Simulation summary

Crystal	Symmetry	Theory	Result
tetragonal Rh₅Ru₄	I4/mmm	DFT (r2SCAN)	spread of the superconducting gap over the Fermi surface in r2SCAN, with any correction for spin-orbit coupling 42 %; London penetration depth without defects in r2SCAN, with any correction for spin-orbit coupling 38 nm; coherence length without defects in r2SCAN, with any correction for spin-orbit coupling 396 nm; product of λ and the phonons' mean square energy in r2SCAN, with any correction for spin-orbit coupling 235 meV²; logarithmic mean energy of the phonons that couple in r2SCAN, with any correction for spin-orbit coupling 21.8 meV
hexagonal ordered Sc₁.₅Al₀.₅N	P6₃/mmc	DFT (r2SCAN)	spread of the superconducting gap over the Fermi surface in r2SCAN, with any correction for spin-orbit coupling 233 %; London penetration depth without defects 61 nm; coherence length without defects in r2SCAN, with any correction for spin-orbit coupling 433 nm; product of λ and the phonons' mean square energy in r2SCAN, with any correction for spin-orbit coupling 396 meV²; logarithmic mean energy of the phonons that couple in r2SCAN, with any correction for spin-orbit coupling 19.1 meV